Calculated properties

1. Pt5GaAs (P4/mmm, tetragonal), +4.5% [100]/[001] shear strain: r2SCAN mean nearest-neighbour distance 2.561 Å, d_min(As–first shell) 2.471 Å, distance from arsenic to the furthest atom in its first coordination sphere 2.600 Å
2. NiZr(BO3)2(0001) surface (R-3, rhombohedral): r²SCAN+U surface formation energy 1.03 J/m²
3. Cu2GeTeSe2 (Cmc21): r2SCAN enthalpy of formation -0.23 eV per atom
4. Y2NiGa3 (Pmm2, orthorhombic): r2SCAN V_zz at the Ni nucleus 7.33 ×10²¹ V/m², EFG asymmetry parameter η at the Ni site 0.13, magnitude of the Ni quadrupole coupling constant 28.7 MHz, highest Ni NQR frequency 14.4 MHz
5. CoNi3(10-10) surface (R-3m, rhombohedral), 5.6 Å slab: HSE06 (remark: doubtful: the cells may be in different spin or electronic states, so their differences needn't come from the stated change) total magnetic moment per atom 1.16 Bohr magnetons per atom
6. Y10Si17 (Imm2, orthorhombic): r2SCAN unscreened plasma frequency 2.73 eV, root-mean-square Fermi velocity 5.46 ×10⁵ m/s, bulk resistivity × electron mean free path 37.2 ×10⁻¹⁶ Ω m², lowest Drude plasma frequency 2.27 eV, plasma frequency along the direction where it is highest 3.11 eV, product of resistivity and electron mean free path along the most favourable axis 29.7 ×10⁻¹⁶ Ω m²
7. scandium monotelluride (P63/mmc, hexagonal), Sc vacancy (Va_{Sc}) diffusion, path: the easiest that leads in all three directions: r²SCAN on a learned potential's paths activation energy for migration in all three dimensions 2.00 eV
8. TaCrIr2 (P4/mmm, tetragonal): r2SCAN elastic stiffness constant C11 391 GPa, elastic stiffness constant C12 184 GPa, elastic stiffness constant C13 212 GPa, elastic stiffness constant C33 465 GPa, elastic stiffness constant C44 167 GPa, elastic stiffness constant C66 202 GPa
9. orthorhombic Ca2Si(100)/rhombohedral SnSb2Te4(0001): r²SCAN+rVV10 with HSE06 band edges band offset VBM(film) − VBM(substrate) 0.41 eV, band offset CBM(film) − CBM(substrate) 0.87 eV
10. Ag4Te3Se2 (C2/m, monoclinic): r²SCAN+rVV10 CIE 1976 lightness 67, redness (a*) -1, b* 4, chroma (C*_ab) 4
11. Y2RuGe (Amm2): r2SCAN Bader partial charge averaged over Y sites 1.55 e, Bader partial charge averaged over Ru sites -1.71 e, Bader partial charge averaged over Ge sites -1.38 e
12. Ag2ZnSiTe4 (I-42m, tetragonal), evaluated at temperature T = 300 K: r²SCAN+rVV10 wavenumber below which vibrational modes carry 50% of the heat current 30 1/cm, wavenumber below which vibrational modes carry 90% of the heat current 84 1/cm
13. manganese monogermanide (P6/mmm, hexagonal): r2SCAN Bader partial charge averaged over Mn sites 0.32 e, Bader partial charge averaged over Ge sites -0.32 e
14. NiCrN2 (I-42d, tetragonal): r2SCAN bare Drude plasma energy 2.78 eV, smallest principal value of unscreened ħω_p 2.71 eV, position of the lowest plasmon resonance 10.41 eV, solar absorptivity of the opaque material 50 %, T_vis of a 10 nm film 25 %, hyperbolic spectral bandwidth Δ(ħω) 0.00 eV
15. MgMnNi2C (P4/mmm, tetragonal): r2SCAN R at λ = 450 nm 49 %, R at λ = 550 nm 51 %, R at λ = 633 nm 57 %, R at λ = 650 nm 57 %
16. LuZnPO (R-3m, rhombohedral): r2SCAN effective hole mass parallel to the ab plane 0.34 m_0, m_h* along c 5.0 m_0
17. ZrSbO4 (P-1, triclinic): HSE06 calculated band gap E_g 3.65 eV
18. barium zincate (P3121, trigonal), Va_{Ba}: r²SCAN with HSE06 band edges (remark: further charges may be stable) transition level ε(-1/-2) measured from the VBM 1.00 eV, transition level ε(-1/-2) measured down from the CBM 2.93 eV
19. Ru2Ir9Co (P4/mmm, tetragonal), biaxial ε_∥ = -1%, (100) plane: SevenNet-l3i5 (machine-learned potential) volume per atom 14.1 A^3/atom
20. Ba3P14 (P21/c, monoclinic): HSE06 calculated minimum direct band gap 2.47 eV, calculated band gap with SOC 2.38 eV
21. Ba3Zn2In3 (Cmcm, orthorhombic): r2SCAN d_NN(Zn–In) 2.76 Å, d_NN(Ba–Zn) 3.49 Å, d_NN(Ba–In) 3.52 Å
22. Cu7S4 (Pnma), (112) surface: r²SCAN+rVV10 electron work function 5.33 eV
23. Mg3RuPd2Sn3 (P-62m, hexagonal): r2SCAN R at λ = 450 nm 46 %, R at λ = 550 nm 46 %, R at λ = 633 nm 51 %, R at λ = 650 nm 54 %
24. Ra2AlH7 (C2/c): r2SCAN V_zz at the Al nucleus 0.52 ×10²¹ V/m², EFG asymmetry parameter η at the Al site 0.33, magnitude of the Al quadrupole coupling constant 1.85 MHz, highest Al NQR frequency 0.544 MHz